First-principles data

[r2SCAN+rVV10] Y5Sn2Bi2 [Cmce]: cell volume (Z = 4) = 1044 Å³
[DFT (PBE)] Gd2NaS5Sc [Cmcm]: cell volume = 848.2 Å³, number of formula units Z = 4
[DFT (PBEsol)] CaMgS2 [P4/mmm]: cell volume = 80.43 Å³, number of atoms in the cell = 4, volume per atom = 20.11 Å³
[EAM (force field)] CuAl5 [C2/m]: cell volume (Z = 2) = 190.6 Å³
[MACE-MPA-0 (machine-learned potential)] CuIn2Zr [P4/mmm]: cell volume = 79.05 Å³, number of formula units Z = 1
[MACE-MPA-0 (machine-learned potential)] ordered Ta0.4Nb0.6N [Immm]: cell volume (20 atoms) = 221.6 Å³, volume per atom = 11.08 Å³
[GFN1-xTB (tight binding)] Ge9SiSn2 [Cm]: cell volume (Z = 2) = 605.2 Å³
[r2SCAN+rVV10] Nb3WS8 [Pm]: cell volume = 936.0 Å³, number of formula units Z = 4